rhombohedral lead hafnium oxide in No. 148 by HSE06 → total spin moment 0.00 μB/formula unit
orthorhombic Ru3Co in No. 25 by PBEsol → total spin moment per formula unit 0.33 μB
tetragonal EuIrSi3 in No. 107 by r2SCAN → magnetic moment 0.00 μB/formula unit
trigonal Ti8H in No. 164 by r2SCAN → magnetic moment 0.00 μB/formula unit
rhombohedral Cr2Rh4Ga2Al5 in No. 166 by r2SCAN → total magnetic moment 0.00 μB/formula unit
orthorhombic InAsSe in No. 62 by r2SCAN → magnetic moment 0.00 μB/formula unit
GeSb4Se4 in P-3m1 by HSE06 → magnetic moment per formula unit 0.00 μB
trigonal CoPtF6 in No. 163 by SOGGA11 → total magnetic moment per formula unit 3.00 μB
Si2Se in Pmmn by r2SCAN → magnetic moment 0.00 μB per formula unit
rhombohedral CaMg3ZnO5 in No. 160 by r²SCAN+rVV10 → net magnetic moment 0.00 μB/formula unit
trigonal Ca3Fe3SbSi2O14 in No. 150 by r²SCAN+U (remark: the magnetic order is undecided) → magnetic moment 5.00 μB/formula unit
monoclinic RuCoSi2 in No. 4 by PBEsol (remark: other calculations of this phase find no net moment) → total magnetic moment 0.77 μB per formula unit